Calculated properties

crystal  space group  system  theory  remark  result
C6H6ClNO2S  Cc  -  r2SCAN+rVV10  -  magnitude of the S quadrupole coupling constant 3.94 MHz; highest S NQR frequency 1.97 MHz; principal EFG component V$_{zz}$ at the Cl site 35.5 ×10²¹ V/m²; EFG asymmetry parameter η at the Cl site 0.11; magnitude of the Cl quadrupole coupling constant 70.2 MHz; highest Cl NQR frequency 35.2 MHz
β-GeS2  P21/c  -  r2SCAN+rVV10  -  Ge rms displacement from equilibrium along a, ⟨u_a²⟩^(1/2), at 298 K 0.120 Å; √⟨u_b²⟩ of Ge at 298 K 0.113 Å; rms thermal displacement of Ge atoms parallel to c at 298 K 0.162 Å; S rms displacement from equilibrium along a, ⟨u_a²⟩^(1/2), at 298 K 0.153 Å; √⟨u_b²⟩ of S at 298 K 0.144 Å; rms thermal displacement of S atoms parallel to c at 298 K 0.176 Å
Si$_{0.73}$Ca$_{0.27}$O$_{x}$N$_{y}$ glass (N/(N+O) = 0.59)  -  -  r2SCAN+rVV10  a learned potential made the glass  volumetric mass density 2.887 g/cm3; Young's modulus (Y) 135.963 GPa; ⟨CN_cation⟩ 4.527; mean bond distance 1.974 Å; energy of formation from the elements -1.964 eV per atom
CsS(011) [Immm] on top of WSe$_{2}$(0001) [P6$_{3}$/mmc]  -  -  r2SCAN+rVV10 with HSE06 band edges  -  band offset VBM(CsS) − VBM(WSe$_{2}$) 0.859 eV; band offset CBM(CsS) − CBM(WSe$_{2}$) 2.15 eV
BaSrMgS$_{3}$  Pnma  -  r2SCAN+rVV10 shifted to the HSE06 gap  -  refractive index n along [100] at λ = 589 nm 2.20; refractive index along the b axis at 589 nm 2.19; index of refraction along c at a wavelength of 589 nm 2.20
orthorhombic LaGaO$_{3}$  Pnma  vacant lanthanum site  r2SCAN with HSE06 band edges  -  ZPL (e⁻ capture at q = +1) 3.86 eV; lattice relaxation energy for electron capture by the +1 charge state 3.07 eV
ScMg$_{3}$Pt$_{3}$  Cmmm  -  DFT-r2SCAN  -  computed VBM–CBM gap 0.00 eV
In2S3  R-3c  interstitial H  DFT-HSE06  -  transition level ε(0/+1) measured from the VBM 1.39 eV; transition level ε(0/+1) measured down from the CBM 0.00 eV
Ag$_{3}$Zn$_{4}$Al$_{2}$  C2/m  -  MVS  -  N(E) within ~0.4 eV of E$_{F}$ 0.280 states/eV per atom
LaAgTe$_{2}$  P2$_{1}$2$_{1}$2$_{1}$  -  HISS  -  harmonic mean of the directional hole effective masses 0.493 m_0
Rb$_{2}$SbSnH  P2$_{1}$/m  -  r2SCAN+D3(BJ)  doubtful: it includes the strain energy of another functional's geometry  ΔH$_{f}$ -0.43 eV per atom
Pd$_{6}$Ag$_{2}$S  Fm-3m  -  DFT-r2SCAN  -  cell volume per atom 16.0 Å³/atom
Si  Fd-3m  Ag migration by the interstitial mechanism, diamond-cubic, charge +1  DFT-HSE06  -  three-dimensional migration energy 0.41 eV
CsK$_{2}$RhO$_{4}$  I-42m  -  DFT-r2SCAN  -  density of states effective mass for electrons 12 m_0; CB effective density of states at room temperature 1.1e+21 cm⁻³; splitting between the lowest and second-lowest conduction bands 0.00 eV; effective hole mass 8.3 m_0; DOS effective mass m*$_{DOS}$ (holes) 14 m_0; effective DOS N$_{v}$ (T = 300 K) 1.4e+21 cm⁻³
YV$_{2}$Al$_{20}$  Fd-3m  -  DFT-r2SCAN  -  per-atom electron population of the occupied Y(4d) states 2.5; centroid of the occupied Y 4d PDOS (E$_{F}$ = 0) -3.08 eV; per-atom electron population of the occupied V(3d) states 4.3; centroid of the occupied V 3d PDOS (E$_{F}$ = 0) -2.15 eV; per-atom electron population of the occupied Al(3p) states 2.1; centroid of the occupied Al 3p PDOS (E$_{F}$ = 0) -4.35 eV
C14H10N4  P-1  -  r2SCAN+rVV10  -  average C Bader charge 0.13 e; average H Bader charge 0.10 e; average N Bader charge -0.71 e